When WOs3 intermetallic (space group #194) is calculated with r²SCAN, intrinsic part, bands filled at 300 K, the r2SCAN spin Hall conductivity with spin polarization parallel to the spin current is 254 ħ/e S/cm and the spin Hall conductivity σSH from the r2SCAN meta-GGA is -168 ħ/e S/cm.